Calculated properties

crystal; symmetry; system; theory; remark; result
Ruddlesden-Popper barium orthostannate; -; O 1s XPS peak; DFT-HSE06; -; core-level binding energy referenced to the VBM 526.15 eV
KBeP; P-6m2; -; DFT-PBEsol; -; "elastic stiffness constant C33 80.53 GPa; elastic stiffness constant C44 21.40 GPa; Poisson's ratio (Hill) 0.200; speed of sound (longitudinal, polycrystalline) 6.702 km s⁻¹; polycrystalline shear wave velocity 4.104 km s⁻¹; θD^el 495.0 K"
LaCo2Sn2; C2/m; -; DFT-r2SCAN; -; DOS at the Fermi level (SOC included) 0.52 per eV per atom
tetragonal Sc5CBi2Sb; P4/mmm; -; DFT-r2SCAN; -; "abs(m_spin) on Sc (SOC) 0.16 Bohr magnetons; net spin magnetic moment including spin–orbit interaction 1.49 μB per formula unit"
monoclinic Ga3AsTeSe2; Cm; -; r²SCAN + spin-orbit coupling; The undoped crystal's own electrons and holes change the coefficient by 10 μV/K or more up to 10¹⁸ per cm³ at 600 K and up to 10¹⁹ at 900 K, and the second set's often at heavier doping and lower temperature too. Those values, of which some even have their sign reversed, hang on the gap, and on giving electrons and holes the same relaxation time. r2SCAN usually makes a gap too narrow. HSE06 gives these bands a gap of 0.85 eV; "Seebeck coefficient α without doping (third most conductive axis, T = 300 K) -698 μV/K; Seebeck coefficient α without doping (third most conductive axis, T = 600 K) -385 μV/K; Seebeck coefficient α without doping (third most conductive axis, T = 900 K) -280 μV/K"
tetragonal YZr4Ru5; P4/mmm; -; DFT-r2SCAN; -; volume 17.8 Å³ per atom
orthorhombic zinc oxysulfate; Cmcm; positive charge carriers (holes); r²SCAN + spin-orbit coupling; -; "Seebeck coefficient (1e+18 cm⁻³ doping, 300 K) 611 μV/K; Seebeck coefficient (1e+19 cm⁻³ doping, 300 K) 413 μV/K; Seebeck coefficient (1e+20 cm⁻³ doping, 300 K) 223 μV/K; Seebeck coefficient (1e+21 cm⁻³ doping, 300 K) 68 μV/K"
orthorhombic Mg2Ga; Pnma; -; DFT-r2SCAN; -; "spectral width of the hyperbolic regime 0.00 eV; average interband contribution to Im(ε) in the 800–2500 nm range 39"